Calculated properties

crystal; symmetry; functional; result
Ti3Mo2Pd; P4/mmm; PET-MAD-S 1.6 (machine-learned potential); volume of the conventional unit cell (Z = 1) 94.38 Å³
MgSc2SnO6; No. 44; r2SCAN meta-GGA; "volume of the conventional unit cell 240.1 Å³; number of atoms in the cell 20; volume per atom 12.00 Å³"